First-principles data

formula, symmetry, case, functional, remark, result
PaNi2TeO8, Cmmm, -, r2SCAN+U, -, "resistivity × MFP, worst axis 96.3 ×10⁻¹⁶ Ω m²; transport spin polarisation 97 %"
ordered W0.875Mo0.125Se2, P-6m2, "nitrogen dopant on a selenium site (N(Se)), site 6n at 0.83 0.17 0.13", r2SCAN+rVV10 with HSE06 band edges, -, number of unpaired spins in charge state 0 1; number of unpaired spins in charge state -1 0.00
PdRh4Ru2, R-3m, -, r2SCAN, -, EFG tensor eigenvalue Vzz for Ru 1.55 ×10²¹ V/m²; EFG asymmetry (Ru) 0.00; magnitude of the Ru quadrupole coupling constant 17.2 MHz; highest nuclear quadrupole resonance frequency of ruthenium 5.17 MHz; EFG tensor eigenvalue Vzz for Pd 2.63 ×10²¹ V/m²; EFG asymmetry (Pd) 0.00
BaCaMg, P4/nmm, -, r2SCAN, -, Drude plasma frequency 2.70 eV; Fermi velocity vF (rms) 3.91 ×10⁵ m/s; resistivity–mean free path product (ρλ) 28.1 ×10⁻¹⁶ Ω m²; minimum plasma frequency 1.79 eV; ħω_p (max) 3.06 eV; electrical resistivity times electron mean free path (ρ·λ) for transport along the best axis 22.1 ×10⁻¹⁶ Ω m²
C10H10F6IN2P, C2/m, -0.5% biaxial strain in the (100) plane, LDA, -, hole effective mass (harmonic mean over directions) 1.645 m_e
Zn2PtMgBa, Imm2, -, r2SCAN, -, volume-normalised absorption cross-section of a small spherical particle in water over 400–700 nm 26 μm²/μm³; volume-normalised absorption cross-section of a small spherical particle in water over 700–1350 nm 3.9 μm²/μm³
amorphous Al2SiO5, -, carbon interstitial (C(i)), HSE06, this method failed its lab check; a learned potential made the glass; HSE06 spreads holes too much in silica, SD of the (+2/+1) level above EV over sites 0.67 eV; SD of the (+1/0) level above EV over sites 0.62 eV; SD of the (0/-1) level above EV over sites 0.34 eV; SD of the (-1/-2) level above EV over sites 0.46 eV; SD of the (+2/0) level above EV over sites 0.63 eV; SD of the (0/-2) level above EV over sites 0.33 eV
NaCl-type strontium selenide, -, -, HSE06+D3, -, C33 121 GPa; C44 22.5 GPa; C66 22.5 GPa
PtFeBaO6, P-31c, spins alternating (0001) planes, rSCAN, doubtful, DOS near EF (about ±0.4 eV) 0.541 states/eV per atom
Zr2Se3Te, P3m1, -, r2SCAN+rVV10, -, DOS near EF (about ±0.2 eV) 0.159 states/eV per atom
TiAs (titanium arsenide), P6_3/mmc, (10-12) slab, r2SCAN, -, electron work function 3.59 eV
P21/c La2SiO5(010) on P63/mmc Ru(0001), -, -, r2SCAN+rVV10, this method missed its lab check, zero-frequency relative permittivity of the film in the normal direction 14.7
Mg2Tm, I4/mmm, -, r2SCAN, 4f levels left out, calculated energy gap 0.00 eV
ZrHf3N, Pm-3m, -, r2SCAN, -, CIELAB lightness 76; CIE 1976 a* coordinate 4; colour coordinate b* 3; CIELAB chroma 5
CoAg2SrF8, P1, -, r2SCAN+U, -, me* 6.90 m_e
AcLi2PO, Cmcm, -, r2SCAN, -, me* 0.54 m_e
hohmannite (Fe2O(SO4)2·8H2O), P-1, -, r2SCAN+U+rVV10, -, nearest-neighbour H–O distance 0.97 angstrom; nearest-neighbour S–O distance 1.46 angstrom; nearest-neighbour Fe–O distance 1.87 angstrom
AlGaNi2CoFeTi2, Pmm2, 1 + 1 superlattice, PBEsol, -, average distance from Fe to its 8 nearest neighbors 2.506 angstrom
GaIn2Zr, I4/mmm, at 0.5 GPa, HSE06, -, minimum optical phonon frequency ω_min at the Γ point (imaginary modes negative) 89.54 cm⁻¹
ZrPaSe4, C2/m, -, r2SCAN+rVV10, -, magnetic moment 0.16 μ_B/atom
Zn2RuLa, P2_1/m, -, r2SCAN, -, real part ε1 of the complex permittivity for 633 nm light 0.92; imaginary permittivity ε″ at 633 nm 18
cubic SrMg(111) deposited on fcc Ag(111), -, -, r2SCAN+rVV10, -, work of separation W_sep 1.74 J/m2; minimum distance across the interface d_min 2.72 angstrom; work function of the film minus that of the substrate -1.45 eV
NaBaVF6, P312, -, r2SCAN+U, -, separation of the two highest valence bands in the VBM spin channel 0.00 eV
Bi2HgF8, C2/m, -, r2SCAN, -, average distance from Bi to its 8 nearest neighbors 2.411 angstrom
SnPtPd4, Cmmm, -, r2SCAN, -, stiffness matrix element C11 228 GPa; stiffness matrix element C12 167 GPa; stiffness matrix element C13 149 GPa; stiffness matrix element C22 220 GPa; stiffness matrix element C23 172 GPa; stiffness matrix element C33 223 GPa
Pm-3m YPt3(110) on Pca21 ZrO2(110), -, -, r2SCAN+rVV10 with HSE06 band edges, this method failed a lab check: a barrier's change between two metals on one substrate, n-type Schottky barrier height 2.47 eV; p-type Schottky barrier height 3.03 eV
PuSrCs2O4, P2/m, -, r2SCAN shifted to the HSE06 gap, -, principal refractive index at 589 nm (axis inclined 43° to c) 1.88; b-axis refractive index at 589 nm 1.96; refractive index at 589 nm in a direction 25° from the a axis 2.01
AlLi2NaF6, R3, -, r2SCAN+SOC, -, spin splitting of the valence band 2 meV; conduction-electron spin splitting 0.00 meV
Hg2Cd3MgTe6, P3m1, "silver dopant on a cadmium site (Ag(Cd)) (site 1 of 3), 1 in 9", PBEsol, -, substitution energy E_sub 1.11 eV
U2PtSi3, Pmm2, -, r2SCAN, -, U-projected spin moment magnitude from a calculation with spin-orbit coupling 2.12 Bohr magnetons
MgCu7Y8O20, P1, -, r2SCAN+U, -, energy above the ground-state hull 30 meV atom⁻¹; ρ_calc 5.28 g cm⁻³
monoclinic bismuth titanate, -, native oxygen interstitial (O(i)), r2SCAN with HSE06 band edges, further charges may be stable, "zero-phonon line for hole capture in charge state -1 2.14 eV; lattice reorganization energy λ (h⁺ capture, initial q = -1) 1.96 eV"